| compound | symmetry | method | molar heat capacity at constant volume at 50 K [J/(mol K)] | molar heat capacity at constant volume at 100 K [J/(mol K)] | molar heat capacity at constant volume at 200 K [J/(mol K)] | molar heat capacity at constant volume at 298 K [J/(mol K)] | molar heat capacity at constant volume at 600 K [J/(mol K)] | molar heat capacity at constant volume at 1000 K [J/(mol K)] |
|---|---|---|---|---|---|---|---|---|
| Ba4Ta2O9 | P63/m | DFT-r2SCAN | 94 | 176 | 266 | 309 | 354 | 366 |